compound & system & functional & remark & result \\
\hline
amorphous Si40N40O20 (at.%) & O interstitial, mean over sites, Fermi level at the valence band's top, against O2 molecules & hybrid DFT (HSE06) & this method failed its lab check in oxides; a learned potential made the glass & formation energy (charge 0) -0.55 eV; formation energy (charge -1) 1.41 eV; formation energy (charge -2) 3.03 eV \\
amorphous Hf18.18Si18.18N18.18O45.45 (at.%) & N-on-O antisite defect, mean over sites, Fermi level at the valence band's top, against N2 molecules and O2 molecules & DFT (r2SCAN) & the same calculation in HSE06 failed its lab check in oxides; a learned potential made the glass & formation energy (charge +1) 4.12 eV; formation energy (charge 0) 4.67 eV; formation energy (charge -1) 5.24 eV \\
amorphous Al25Hf12.5O62.5 (at.%) & Se atom occupying an O site, mean over sites, Fermi level at the valence band's top, against trigonal Se and O2 molecules & DFT (r2SCAN) & the same calculation in HSE06 failed its lab check; a learned potential made the glass & formation energy (charge +2) 2.44 eV; formation energy (charge +1) 3.92 eV; formation energy (charge 0) 5.26 eV; formation energy (charge -1) 9.41 eV \\
amorphous ZrO2 & Eu on Zr's site, mean over sites, Fermi level at the valence band's top, against distorted bcc Eu and ω-Zr & DFT (r2SCAN) & the same calculation in HSE06 failed its lab check; a learned potential made the glass & formation energy (charge 0) 4.21 eV; formation energy (charge -1) 4.53 eV; formation energy (charge -2) 7.50 eV \\